Calculated properties

Formula; Space group; Theory; Volume-normalized absorption cross section of a small nanosphere in water (400–700 nm) [μm²/μm³]; Volume-normalized absorption cross section of a small nanosphere in water (700–1350 nm) [μm²/μm³]
La3Ru2Zn; P4/mmm; r2SCAN meta-GGA; 13; 4.7